Q: What does r2SCAN meta-GGA give for non-crystalline YSrON (26.7 at.% Y, 17.8 at.% Sr, 51.1 at.% O and 4.4 at.% N) (remark: a learned potential made the glass)?
A: The static dielectric constant ε<sub>0</sub> is 17.096.

Task: estimate the r2SCAN meta-GGA result for amorphous Si22Ge19Te59 (remark: a learned potential made the glass).
Answer: static dielectric constant ε<sub>0</sub> 15.000